| Formula | Space group | Case | Method | Work function [eV] |
|---|---|---|---|---|
| AlTi2N(10-10) | P6_3/mmc | 12.8 Å film | HSE06 | 3.82 |
| IrFe3(1 1 1) | Fm-3m | outermost layer Fe, subsurface Fe and Ir | r²SCAN | 3.75 |
| PrB2C2(1 0 1) | P4/mbm | - | r²SCAN | 2.38 |
| ZrNi2 | Fd-3m | (110) surface, ending in ZrNi over Ni | r²SCAN | 3.58 |
| HfZrTaSe6 | R3 | sheet, 1 layer | r2SCAN+D3(BJ) | 5.02 |
| Hg3Li(10-11) | P6_3/mmc | outermost layer 2 Hg, subsurface LiHg | r²SCAN | 3.94 |
| Ni3Pt4Co2(0 0 1) | C2/m | 12.8 Å film | PBEsol | 5.30 |
| Al5Zn3(0 0 1) | P4/mmm | outermost layer Zn, subsurface Zn and Al | r²SCAN | 4.44 |
| Ti3P(1 3 1) | Cmcm | - | PBEsol | 3.71 |
| antiperovskite AlLa3C(1 1 1) | - | outermost layer C, subsurface La3Al | r²SCAN | 2.81 |
| Nb2TiC2(01-15) | R-3m | - | r²SCAN | 4.27 |
| ZrSbSe(0 1 1) | Immm | - | r2SCAN+rVV10 | 4.75 |
| D024 Pd3Ti(10-11) | P6_3/mmc | outermost layer 2 Pd, subsurface Pd3Ti | r²SCAN | 4.64 |
| Sc6As2S(0 1 0) | C2/m | outermost layer Sc6As2S, subsurface Sc6As2S | r²SCAN | 3.37 |
| NiNbB2(2 0 1) | Pnma | no spin | r²SCAN | 4.73 |
| Hf2Sb(1 1 8) | I4/mmm | - | r²SCAN | 3.91 |